First-principles data

crystal & space group & functional & remark & result \\
\hline
Ba2LaInS5 & No. 36 & r2SCAN and r2SCAN+rVV10 & signs depend on the cell's orientation & electronic EO coefficient r23^el -0.31 pm/V; electronic EO coefficient r51^el 1.36 pm/V; electronic EO coefficient r13^el 1.27 pm/V; electronic EO coefficient r33^el -0.39 pm/V; electronic EO coefficient r42^el -0.32 pm/V \\
BaTaVO6 & No. 143 & r2SCAN & signs depend on the cell's orientation & electronic EO coefficient r51^el 0.83 pm/V; electronic EO coefficient r22^el 1.09 pm/V; electronic EO coefficient r11^el -1.12 pm/V; electronic EO coefficient r13^el 0.58 pm/V; electronic EO coefficient r33^el -1.20 pm/V; electronic EO coefficient r41^el 0.00 pm/V \\
Sn3As4 & No. 215 & r2SCAN and r2SCAN+rVV10 & signs depend on the cell's orientation & electronic EO coefficient r41^el -4.89 pm/V \\
hexagonal LiZnSb & No. 186 & r2SCAN & signs depend on the cell's orientation & electronic EO coefficient r33^el 7.05 pm/V; electronic EO coefficient r13^el -0.87 pm/V; electronic EO coefficient r51^el -0.80 pm/V \\
Ba2MgSb2 & No. 36 & r2SCAN and r2SCAN+rVV10 & signs depend on the cell's orientation & electronic EO coefficient r33^el -0.23 pm/V; electronic EO coefficient r23^el 0.51 pm/V; electronic EO coefficient r42^el 0.48 pm/V; electronic EO coefficient r13^el -0.21 pm/V; electronic EO coefficient r51^el -0.22 pm/V \\
γ-BaAlF5 & P21 & r2SCAN & signs depend on the cell's orientation & electronic EO coefficient r12^el 0.14 pm/V; electronic EO coefficient r61^el 0.15 pm/V; electronic EO coefficient r32^el -0.12 pm/V; electronic EO coefficient r22^el -0.33 pm/V; electronic EO coefficient r43^el -0.12 pm/V; electronic EO coefficient r63^el -0.02 pm/V \\
NbSb3(PO4)6 & R3 & r2SCAN & signs depend on the cell's orientation & electronic EO coefficient r11^el 0.04 pm/V; electronic EO coefficient r41^el 0.00 pm/V; electronic EO coefficient r51^el -0.28 pm/V; electronic EO coefficient r33^el 0.66 pm/V; electronic EO coefficient r13^el -0.27 pm/V; electronic EO coefficient r22^el -0.22 pm/V \\
La3CuSiS7 & No. 173 & r2SCAN & signs depend on the cell's orientation & electronic EO coefficient r33^el -0.03 pm/V; electronic EO coefficient r51^el 0.18 pm/V; electronic EO coefficient r13^el 0.17 pm/V; electronic EO coefficient r41^el 0.00 pm/V \\